Q: What does r²SCAN give for kyawthuite (BiSbO4)?
A: The Fröhlich coupling constant for electrons is 2.37, the electron Fröhlich polaron binding energy E_pol is 144.2 meV, the mean longitudinal optical phonon energy ħω_LO is 58 meV, the high-frequency relative permittivity used in polaron modelling is 4.95 and the ε_static (polaron model input) is 19.8.